Computed values

At the PBEsol level, TaTiSi (I4/mmm) shows an electronic DOS in a window of about ±0.2 eV centered on the Fermi energy of 0.603 states/eV per atom, a modulus of rigidity (Hill average) of 90.19 GPa, a VRH Young's modulus of 233.1 GPa, an elastic stiffness constant C11 of 250.4 GPa, an elastic stiffness constant C12 of 173.1 GPa and an elastic stiffness constant C13 of 118.8 GPa.